{"formula": "tetragonal YRu2P2", "sg": "I4/mmm, #139", "case": "+3.38% [100]/[001] shear strain", "xc": "HSEsol", "lowest q = 0 optical phonon frequency ν_opt (minus sign if imaginary) [cm⁻¹]": 108.8}
{"formula": "cubic GaAl3N4", "sg": "P-43m, #215", "case": "(001) in-plane biaxial strain of +1.5%", "xc": "PBEsol", "lowest q = 0 optical phonon frequency ν_opt (minus sign if imaginary) [cm⁻¹]": 239.4, "κl,avg (300 K) [W/mK]": 108.6, "lattice thermal conductivity κ⊥ (normal to c) at 300 K [W/mK]": 109.1, "lattice contribution to the c-axis thermal conductivity at 300 K [W/mK]": 107.6, "mean κ_lat of the monoisotopic crystal at T = 300 K [W/mK]": 113.4}
{"formula": "monoclinic CdZn4Al2", "sg": "C2/m, #12", "xc": "PET-OMAD-S (machine-learned potential)", "lowest q = 0 optical phonon frequency ν_opt (minus sign if imaginary) [cm⁻¹]": 20.01}
{"formula": "MgScPtZn", "sg": "F-43m", "xc": "LDA", "lowest q = 0 optical phonon frequency ν_opt (minus sign if imaginary) [cm⁻¹]": 94.34}
{"formula": "trigonal ZrSn2S4Se2", "sg": "P3m1, #156", "xc": "r²SCAN+D3(BJ)", "lowest q = 0 optical phonon frequency ν_opt (minus sign if imaginary) [cm⁻¹]": 21.16}
{"formula": "trigonal LaScGeN2O2", "sg": "P3m1, #156", "xc": "MACE-MPA-0 (machine-learned potential)", "lowest q = 0 optical phonon frequency ν_opt (minus sign if imaginary) [cm⁻¹]": 103.5}
{"formula": "L12 MnNi3", "case": "(001) in-plane biaxial strain of -0.8%", "xc": "HSE06", "lowest q = 0 optical phonon frequency ν_opt (minus sign if imaginary) [cm⁻¹]": 205.2}
{"formula": "rhombohedral Ni3Zn3Ge", "sg": "R-3m, #166", "xc": "PBEsol", "lowest q = 0 optical phonon frequency ν_opt (minus sign if imaginary) [cm⁻¹]": 82.64, "e-ph resistivity at 300 K (I ∥ ab) [μΩ-cm]": 17.70, "phonon-limited electrical resistivity ρc at 300 K [μΩ-cm]": 16.02, "λep": 0.382, "average distance an electron travels between collisions at 300 K [nm]": 6.272}
{"formula": "orthorhombic Ti6HfNb2In3", "sg": "Cmmm, #65", "xc": "PET-OMat-S (machine-learned potential)", "lowest q = 0 optical phonon frequency ν_opt (minus sign if imaginary) [cm⁻¹]": 48.84}
{"formula": "tetragonal Ba2Sr2Pd", "sg": "P4/mmm, #123", "xc": "PBEsol", "lowest q = 0 optical phonon frequency ν_opt (minus sign if imaginary) [cm⁻¹]": 36.18, "e-ph resistivity at 300 K (I ∥ ab) [μΩ-cm]": 32.73, "phonon-limited electrical resistivity ρc at 300 K [μΩ-cm]": 51.74, "λep": 0.198, "average distance an electron travels between collisions at 300 K [nm]": 9.684}
{"formula": "In2B2P3As", "sg": "P-4m2", "xc": "PET-OMAD-S (machine-learned potential)", "lowest q = 0 optical phonon frequency ν_opt (minus sign if imaginary) [cm⁻¹]": 38.40}
{"formula": "trigonal InAl5P4As2", "sg": "P3m1, #156", "xc": "PET-OMat-S (machine-learned potential)", "lowest q = 0 optical phonon frequency ν_opt (minus sign if imaginary) [cm⁻¹]": 38.56}